Computed values

the barium zirconium tin oxide Ba2ZrSnO6 (I4/m) was studied in rigid-ion Morse (force field), where its V/N equals 14.4 Å³ per atom. Within r²SCAN, the ruthenium oxide Ru2O5 (C2/c) is found to have a V/N of 10.6 Å³ per atom. Within B3LYP, Mg6Si2NF (Fm-3m) (biaxial ε∥ = -1.6%, (111) plane) is found to have a V/N of 15.4 Å³ per atom. Within r²SCAN, the barium gold aluminum germanide BaAuAlGe2 (I4mm) is found to have a V/N of 22.7 Å³ per atom. Within PBEsol, ordered Ga0.25Sc0.25In0.5N (Cm) (biaxial ε∥ = -1%, (100) plane) is found to have a V/N of 11.3 Å³ per atom. Within rMS-RPBEl, GaKPH (P3m1) is found to have a V/N of 21.3 Å³ per atom. CdZrZn2 intermetallic (P4/mmm) was studied in r2SCAN+SOC, where its V/N equals 17.9 Å³ per atom. ordered Ta0.25Nb0.75Mo (Pmmm) (uniaxially strained by +1.6% along [010]) was studied in HSE06, where its V/N equals 16.5 Å³ per atom.